| Crystal | Symmetry | Case | Theory | Remark | Static dielectric constant | expt. |
|---|---|---|---|---|---|---|
| Na2ZnSi2O6 | Fdd2 | - | r2SCAN meta-GGA | - | 5.9 | - |
| CsGaSe2-mC16 | C2/c | on the lattice of CsAlSe2 | r2SCAN meta-GGA | - | 8.0 | - |
| CdPt3O6 | #65 | - | r2SCAN meta-GGA | - | 14.9 | - |
| yttrium oxyorthogermanate | #36 | - | r2SCAN meta-GGA | - | 13.5 | - |
| double perovskite NaBa2IO6 | - | - | r2SCAN meta-GGA | - | 12.6 | - |
| Cs4TlCl5 | #79 | +2.4% uniaxial strain along [100], other dimensions held | r2SCAN meta-GGA | - | 9.8 | - |
| Zn4MnSe5 | #8 | - | r2SCAN and PBEsol+U | - | 10.1 | - |
| MgCdZnS3 | #1 | - | r2SCAN meta-GGA | - | 7.9 | - |
| indium(III) sulfide | #148 | - | DFT (PBEsol) | doubtful | 19.5 | In2S3 (I41/amd): static permittivity 13.5 |
| NaSbP2S6 | #4 | - | r2SCAN meta-GGA | - | 14.2 | - |
| Sm3MnGaS7 | P63 | - | r2SCAN and HSE06 | - | 16.4 | - |
| Ca2CoSbO6 | #14 | - | r2SCAN+U and HSE06 | - | 19.9 | - |
| LiCuInAlTe4 | I-4 | +2% uniaxial strain along [110] | r2SCAN meta-GGA | - | 10.0 | - |
| orthorhombic barium indate | - | - | r2SCAN meta-GGA | - | 14.3 | - |
| ZrNbO4F | #17 | - | r2SCAN meta-GGA | - | 26.1 | - |
| CdZn3SeTe3 | #160 | at 2 GPa | r2SCAN+D3(BJ) | - | 9.8 | - |